When Au4H4SeS3 (Cm) is calculated with HSE06+D3(BJ), the ΔE_f is -0.10 eV/atom. When In2TaO5 (C2/c) is calculated with r2SCAN, the ΔE_f is -2.33 eV/atom.